Simulation summary

Nb$_{3}$Mn$_{8}$Ga in R3m, No. 160
functional: r²SCAN
stiffness matrix element C$_{11}$: 188 GPa
stiffness matrix element C$_{12}$: 21.0 GPa
stiffness matrix element C$_{13}$: 40.8 GPa
stiffness matrix element C$_{33}$: 212 GPa
stiffness matrix element C$_{44}$: 74.4 GPa
stiffness matrix element C$_{14}$: -8.0 GPa

Sr$_{3}$PdCu in P2$_{1}$/m, No. 11
functional: r²SCAN
stiffness matrix element C$_{46}$: -2.8 GPa

Sc3VNi12 in P4/mmm
functional: r²SCAN
stiffness matrix element C$_{11}$: 258 GPa
stiffness matrix element C$_{12}$: 136 GPa
stiffness matrix element C$_{13}$: 136 GPa
stiffness matrix element C$_{33}$: 258 GPa
stiffness matrix element C$_{44}$: 110 GPa
stiffness matrix element C$_{66}$: 113 GPa

Gd$_{2}$Cu(SO$_{4}$)$_{2}$(TeO$_{3}$)$_{2}$ in P$\bar{1}$, No. 2
functional: r²SCAN
stiffness matrix element C$_{45}$: 6.7 GPa
stiffness matrix element C$_{46}$: -3.7 GPa
stiffness matrix element C$_{56}$: 2.7 GPa

InOCl in Pmmn, No. 59
functional: r2SCAN+rVV10
stiffness matrix element C$_{11}$: 137 GPa
stiffness matrix element C$_{12}$: 47.5 GPa
stiffness matrix element C$_{13}$: 16.1 GPa
stiffness matrix element C$_{22}$: 129 GPa
stiffness matrix element C$_{23}$: 14.7 GPa
stiffness matrix element C$_{33}$: 27.0 GPa

La$_{3}$Re$_{2}$O$_{10}$ in C2/m, No. 12
functional: r²SCAN
stiffness matrix element C$_{44}$: 59.7 GPa
stiffness matrix element C$_{55}$: 75.4 GPa
stiffness matrix element C$_{66}$: 58.2 GPa
stiffness matrix element C$_{15}$: -17.4 GPa
stiffness matrix element C$_{25}$: 0.6 GPa
stiffness matrix element C$_{35}$: 3.0 GPa

BaGa$_{2}$O$_{4}$ in Cc, No. 9
functional: r²SCAN
stiffness matrix element C$_{11}$: 89.3 GPa
stiffness matrix element C$_{12}$: 45.0 GPa
stiffness matrix element C$_{13}$: 74.9 GPa
stiffness matrix element C$_{22}$: 45.8 GPa
stiffness matrix element C$_{23}$: 22.8 GPa
stiffness matrix element C$_{33}$: 92.9 GPa

Sr6Ta2O11 in P1
functional: r²SCAN
stiffness matrix element C$_{24}$: 5.1 GPa
stiffness matrix element C$_{25}$: 1.9 GPa
stiffness matrix element C$_{26}$: 7.0 GPa
stiffness matrix element C$_{34}$: -3.7 GPa
stiffness matrix element C$_{35}$: -4.0 GPa
stiffness matrix element C$_{36}$: 1.1 GPa

Ca$_{3}$Ag$_{3}$SbAs$_{2}$ in P$\bar{6}$2m, No. 189
functional: r²SCAN
stiffness matrix element C$_{11}$: 108 GPa
stiffness matrix element C$_{12}$: 33.5 GPa
stiffness matrix element C$_{13}$: 42.7 GPa
stiffness matrix element C$_{33}$: 119 GPa
stiffness matrix element C$_{44}$: 40.7 GPa

BaSr$_{3}$Pt in I4mm, No. 107
functional: r2SCAN+rVV10
stiffness matrix element C$_{11}$: 41.7 GPa
stiffness matrix element C$_{12}$: 10.5 GPa
stiffness matrix element C$_{13}$: 7.5 GPa
stiffness matrix element C$_{33}$: 22.7 GPa
stiffness matrix element C$_{44}$: 10.0 GPa
stiffness matrix element C$_{66}$: 12.2 GPa

FeIrAs$_{4}$ in P2/m, No. 10
functional: r²SCAN
stiffness matrix element C$_{44}$: 81.3 GPa
stiffness matrix element C$_{55}$: 148 GPa
stiffness matrix element C$_{66}$: 140 GPa
stiffness matrix element C$_{15}$: -8.6 GPa
stiffness matrix element C$_{25}$: -13.5 GPa
stiffness matrix element C$_{35}$: 14.6 GPa

Y4Zn3Sn in R-3m
functional: r²SCAN
stiffness matrix element C$_{11}$: 128 GPa
stiffness matrix element C$_{12}$: 42.6 GPa
stiffness matrix element C$_{13}$: 32.5 GPa
stiffness matrix element C$_{33}$: 121 GPa
stiffness matrix element C$_{44}$: 33.4 GPa
stiffness matrix element C$_{14}$: -14.9 GPa

Co$_{8}$Pt$_{3}$ in C2/m, No. 12
functional: r²SCAN
stiffness matrix element C$_{44}$: 138 GPa
stiffness matrix element C$_{55}$: 82.9 GPa
stiffness matrix element C$_{66}$: 128 GPa
stiffness matrix element C$_{15}$: -37.4 GPa
stiffness matrix element C$_{25}$: -2.9 GPa
stiffness matrix element C$_{35}$: 40.9 GPa

Ni$_{2}$Fe$_{3}$V(PO$_{4}$)$_{6}$ in R3, No. 146
functional: r2SCAN+U
stiffness matrix element C$_{11}$: 251 GPa
stiffness matrix element C$_{12}$: 117 GPa
stiffness matrix element C$_{13}$: 91.3 GPa
stiffness matrix element C$_{33}$: 209 GPa
stiffness matrix element C$_{44}$: 52.1 GPa
stiffness matrix element C$_{14}$: -0.2 GPa

CaPt$_{4}$Sn$_{12}$ in Im$\bar{3}$, No. 204
functional: r²SCAN
stiffness matrix element C$_{11}$: 131 GPa
stiffness matrix element C$_{12}$: 61.3 GPa
stiffness matrix element C$_{44}$: 6.9 GPa

TiNi$_{4}$Ga$_{3}$ in P4/mmm, No. 123
functional: r²SCAN
stiffness matrix element C$_{11}$: 291 GPa
stiffness matrix element C$_{12}$: 83.8 GPa
stiffness matrix element C$_{13}$: 161 GPa
stiffness matrix element C$_{33}$: 215 GPa
stiffness matrix element C$_{44}$: 103 GPa
stiffness matrix element C$_{66}$: 32.1 GPa